{"compound": "Ra2PrNbO6", "space_group": "C2/m", "method": "r2SCAN", "m_e* [m0]": 0.67}
{"compound": "C12O12Ru4S4", "space_group": "I-43m", "method": "rVV10", "remark": "doubtful", "m_e* [m0]": 3.76}
{"compound": "NbEuNaKO5", "space_group": "P4/nmm", "method": "r2SCAN", "m_e* [m0]": 13.00}
{"compound": "Cu2ZnGa2S5", "space_group": "Cm", "method": "r2SCAN", "m_e* [m0]": 0.18}
{"compound": "Fr2AgAsBr6", "space_group": "Fm-3m", "method": "r2SCAN+rVV10", "m_e* [m0]": 0.27}
{"compound": "NbSrSbO6", "space_group": "P312", "method": "LMBJ", "m_e* [m0]": 1.20}
{"compound": "C14H12O8S4", "space_group": "P-1", "method": "rVV10", "remark": "doubtful", "m_e* [m0]": 3.26}
{"compound": "TiPu2Tl3Te6", "space_group": "C2/m", "method": "r2SCAN+rVV10", "m_e* [m0]": 9.10}